Computed values

crystal	symmetry	method	result
KCaCl3	Pm-3m	r²SCAN+rVV10	volume of the unit cell 150.1 Å³; number of atoms in the cell 5
tetragonal K$_{2}$Sr$_{2}$Sb$_{4}$I$_{3}$	I4/mmm	optB86b-vdW	volume of the conventional unit cell (22 atoms) 771.3 Å³
Pb3Hg2SeTe4	R-3m	DFT-r2SCAN	conventional cell volume (hexagonal axes) 931.7 Å³; number of formula units Z 3
orthorhombic strontium zincate	Pnma	r²SCAN+rVV10	unit-cell volume 217.4 Å³; number of atoms in the cell 16
Mg2Ti5C3	R-3m	DFT-r2SCAN	cell volume (hexagonal axes, Z = 3) 432.6 Å³
NaMgSb	P4/nmm	PBEsol+D3(BJ)-ATM	volume of the unit cell 153.3 Å³; number of formula units Z 2; volume per atom 25.55 Å³
gamma-Ni$_{31}$Si$_{12}$	-	r²SCANh	volume of the conventional unit cell (Z = 1) 452.8 Å³
CuIn3	P21/m	DFT-r2SCAN	cell volume (8 atoms) 172.8 Å³